Simulation summary

r2SCAN+SOC run on Lu2MoO6 (C2/c, no. 15), holes finished: maximum PF/τ at 300 K = 7.4 ×10¹⁰ W/(m K² s), maximum PF/τ at 600 K = 9.7 ×10¹⁰ W/(m K² s), maximum PF/τ at 900 K = 11 ×10¹⁰ W/(m K² s)